{"compound": "monoclinic Mn2YCaO6", "space_group": "No. 11", "method": "DFT (r2SCAN)", "volume per atom [Å³ per atom]": 10.7}
{"compound": "AlAs (aluminum arsenide)", "system": "pressurized to 1 GPa", "lab value": "AlAs (F-43m) at ambient pressure: smallest direct gap 2.9 eV (300 K)", "method": "WC", "computed Eg^dir [eV]": 1.957}
{"compound": "tetragonal Ga2Mg2Li", "space_group": "No. 127", "method": "DFT (r2SCAN)", "formation energy per atom [eV/atom]": -0.16}
{"compound": "orthorhombic SnBr2 (tin(II) bromide)", "space_group": "No. 52", "method": "r2SCAN+rVV10 with independent particles and HSE06's gap", "absorption coefficient at 589 nm [per μm]": 0.00}